Calculated properties

## HfWNb2N4 (space group P2/m)
PET-OMat-S (machine-learned potential) results
unit cell volume: 88.13 Å³
number of atoms in the cell: 8